Calculated properties

* orthorhombic CaZrO3(010) covered by monoclinic CuAl(001): r²SCAN+rVV10 d_min (film–substrate) 1.81 Å, potential step due to the interface dipole 1.30 eV
* Fm-3m Rb2O(110) on P3221 SiO2(01-11), fit 4: r²SCAN+rVV10 d_min (film–substrate) 1.60 Å
* trigonal Li2ZrF6(10-11) covered by trigonal PtSe2(0001): r²SCAN+rVV10 d_min (film–substrate) 2.92 Å, potential step due to the interface dipole 0.0340 eV
* Cmcm Fe3Al2Si4(010) on I41md NbAs(001): r²SCAN+rVV10 d_min (film–substrate) 2.52 Å
* orthorhombic InGaN2(110) [wurtzite (10-10)] covered by bcc Na(110): r²SCAN+rVV10 d_min (film–substrate) 2.43 Å, potential step due to the interface dipole -1.13 eV
* tetragonal NbAs(001) covered by bcc V(100): r²SCAN+rVV10 d_min (film–substrate) 2.47 Å
* cubic ScAuSn(110) covered by cubic HfW2(110): r²SCAN+rVV10 d_min (film–substrate) 2.69 Å, potential step due to the interface dipole -0.28 eV
* tetragonal TmOI(001) covered by cubic HoTl(110): r²SCAN+rVV10 d_min (film–substrate) 3.59 Å, potential step due to the interface dipole 0.79 eV
* Fm-3m Au(100) on Fm-3m CrN(100): r²SCAN+rVV10 d_min (film–substrate) 2.41 Å, potential step due to the interface dipole 1.32 eV
* orthorhombic ZrGe2(010) covered by rock-salt PaAs(100): r²SCAN+rVV10 d_min (film–substrate) 2.82 Å
* Fm-3m La(100) on F-43m BN(100), fit 2: r²SCAN+rVV10 d_min (film–substrate) 2.73 Å
* SiO2(001) (P43212) covered by tetragonal MnIr(110): r²SCAN+rVV10 d_min (film–substrate) 1.86 Å